First-principles data

* copper nickel iron oxide (CuNiFe4O8) (space group C2/m, monoclinic), (100) face, outermost layer a half-occupied layer of Fe2O2, subsurface O: r2SCAN+U outward relaxation of surface Fe atoms relative to the slab center -0.61 Å, outward relaxation of surface O atoms relative to the slab center 0.14 Å